Calculated properties

Zn₄PS₂Br (I4̄)
functional: derived from HSE06, and from the study of doping limits (r2SCAN, against HSE06's band edges)
energy span from the hole-doping limit to the electron-doping limit: 0.54 eV